Computed values

Calculations on GaGd (space group Cmcm) with DFT-r2SCAN yield a magnetization M of 3.83 μB/atom.
Calculations on Fe4MnPd3 (space group P4/mmm) with HISS yield a magnetization M of 2.22 μB/atom.
With DFT-PBEsol, we obtain for Sn$_{2}$Cr (space group P6$_{2}$22) (biaxial ε$_{∥}$ = -1.5%, (0001) plane) a magnetization M of 0.78 μB/atom.
With DFT-r2SCAN, we obtain for ThNiBa$_{2}$O$_{6}$ (space group C2/m) a magnetization M of 0.00 μB/atom.